When BaAgP (space group P6_3/mmc) is calculated with hybrid DFT (HSE06), the cell volume is 157.0 Å³ and the number of atoms in the cell is 6.
We ran r2SCAN+rVV10 on B6P2AsSb3 (space group P3m1) and found that its volume of the unit cell is 181.2 Å³ and its number of atoms in the cell is 12.
We ran r2SCAN+rVV10 on BaICl (space group Pnma) and found that its cell volume V is 411.5 Å³ and its number of formula units Z is 4.
When cubic Hf3N4 is calculated with DFT (r2SCAN), the unit cell volume (Z = 4) is 301.8 Å³.
When SnC (space group R-3m) is calculated with DFT (r2SCAN), the unit cell volume (hexagonal axes, 12 atoms) is 200.2 Å³.
When CoAgRu6 (space group P2/m) is calculated with DFT (PBEsol), the unit-cell volume is 107.6 Å³ and the number of atoms in the cell is 8.
We ran SevenNet-0 (machine-learned potential) on Hf3Mn2Co2 (space group C2/m) and found that its unit-cell volume is 223.5 Å³ and its number of formula units Z is 2.
When SnGe2SiO8 (space group Cmm2) is calculated with DFT (PBEsol), the volume of the conventional unit cell is 232.3 Å³ and the number of atoms in the cell is 24.
When In4LiI5 (space group R-3m) is calculated with BEEF-vdW, the cell volume V (hexagonal axes) is 1261 Å³, the number of atoms in the cell is 30 and the volume per atom is 42.04 Å³.
When ZrZn2Sb (space group I-4m2) is calculated with DFT (r2SCAN), the cell volume (Z = 2) is 148.7 Å³.
When Zr2S3 (space group C2/m) is calculated with DFT (r2SCAN), the unit cell volume is 410.6 Å³, the number of atoms in the cell is 20 and the volume per atom is 20.53 Å³.
When ordered Cd0.2Hg0.4Zn0.4Se (space group R3m) is calculated with DFT (r2SCAN), the cell volume (hexagonal axes) is 797.4 Å³ and the number of atoms in the cell is 30.
We ran DFT (r2SCAN) on alpha′-Ag3In and found that its unit cell volume (Z = 1) is 73.59 Å³.
We ran PET-MAD-S 1.6 (machine-learned potential) on KS (space group P-6m2) and found that its volume of the unit cell is 121.3 Å³, its number of atoms in the cell is 4 and its volume per atom is 30.33 Å³.
We ran rVV10 on BiSb3Se4Te2 (space group Cm) and found that its unit cell volume (20 atoms) is 611.9 Å³.
We ran DFT (r2SCAN) on BeSi4S9 (space group P42/mnm) and found that its unit cell volume is 1286 Å³ and its number of atoms in the cell is 56.
We ran DFT (PBEsol) on Mg3HfZr5N3 (space group Cm) and found that its volume of the conventional unit cell (24 atoms) is 419.2 Å³.
When ordered Hf0.5Zr0.5O2 (space group I4_1md) is calculated with DFT (PBEsol), the unit cell volume (48 atoms) is 525.2 Å³.
When MgCl6 (space group P-1) is calculated with r2SCAN+rVV10, the unit cell volume (7 atoms) is 169.1 Å³ and the volume per atom is 24.16 Å³.
When Na2LiInF6 (space group Fm-3m) is calculated with DFT (PBE), the cell volume is 545.1 Å³, the number of atoms in the cell is 40 and the volume per atom is 13.63 Å³.
We ran DFT (r2SCAN) on VFeCoSi (space group F-43m) and found that its volume of the unit cell (Z = 4) is 177.1 Å³ and its volume per atom is 11.07 Å³.
We ran r2SCAN+U on PbCoRuO6 (space group P312) and found that its unit cell volume is 100.4 Å³ and its number of atoms in the cell is 9.
We ran r2SCAN+rVV10 on BaNH (space group P4/nmm) and found that its volume of the unit cell (6 atoms) is 108.7 Å³.
We ran MACE-MPA-0 (machine-learned potential) on Ba3WN3 (space group Cmcm) and found that its volume of the unit cell is 647.8 Å³, its number of atoms in the cell is 28 and its volume per atom is 23.13 Å³.